At the PET-OMAD-S (machine-learned potential) level, Ru3AsP in P3m1 (3 + 3 superlattice) shows a ΔH_f of -0.27 eV per atom.